First-principles data

Li4GeRuO6 (C2, monoclinic); DFT (r2SCAN); T_CW 29 K
yavapaiite-type BaGe(PO4)2 (C2/m), Tb on Ba's site, in the growth that favours it most; r²SCAN with HSE06 band edges; defect formation enthalpy with the Fermi energy at midgap 2.00 eV